DFT results

Cr4AlN3 (space group P63/mmc) by BLYP (remark: another spin order may be lower) → magnetic moment per formula unit 8.36 μB
magnesium metavanadate (MgV₂O₆) (space group #98) by r²SCAN → magnetic moment 0.00 μB/formula unit
Gd₅O₄(SeO₃)₂Br₃ (space group #12) by r²SCAN+rVV10 (remark: the magnetic order is undecided) → magnetic moment 0.00 μB/formula unit
Ho₂CuGe₄O₁₂ (space group #2) by r²SCAN+rVV10 (remark: 4f moments left out; the magnetic order is undecided) → net moment 1.00 μB/formula unit
PbZnF₆ (space group #148) by r²SCAN+rVV10 → magnetic moment 0.00 μB/formula unit
europium hexaboride (EuB₆) (space group #221) by r²SCAN (remark: the magnetic order is undecided) → net moment m per formula unit 6.85 μ_B
copper diselenite (CuSe₂O₅) (space group #15) by r²SCAN+rVV10 → total magnetic moment per formula unit 0.00 μB
Ca₃RhBi₃ (space group #71) by r²SCAN (remark: the magnetic order is undecided) → net moment m per formula unit 0.53 μ_B
VMoO5 (space group P4/n) by r²SCAN+U+rVV10 → total magnetic moment 0.00 μB/formula unit
CrBeC₂ (space group #122) by r²SCAN → total magnetic moment 0.00 μB per formula unit
Cu16CdBe7SnSi7Te32 (space group Cm) by HSEsol → total magnetic moment 0.00 μB/formula unit
Dy₂MgGe₂ (space group #127) by r²SCAN (remark: 4f moments left out) → total spin moment per formula unit 0.00 μB
FeTa₂S₆ (space group #12) by r²SCAN+rVV10 (remark: other calculations of this phase find no net moment) → magnetic moment per formula unit 2.46 μB
triiron aluminide (Fe₃Al) (space group #71) by HSE06 (remark: doubtful: it relaxed to a cell whose proportions differ from the given one's by over 8%) → magnetic moment per formula unit 8.07 μB
CoPd₂Te₂ (space group #72) by r²SCAN+rVV10 → net moment m per formula unit 0.00 μ_B
L12 Pt₃Ga (space group #221) by r²SCAN → total magnetic moment per formula unit 0.00 μB